Calculated properties

crystal & symmetry & functional & minimum vertical QP gap in eigenvalue-only self-consistent GW with fixed W (evGW0) [eV] \\
\hline
ScInSe$_2$ & R$\bar{3}$m, rhombohedral & evGW0 from r2SCAN & 2.07 \\
MgAl2SiN4 & Pc & evGW0 from r2SCAN & 6.46 \\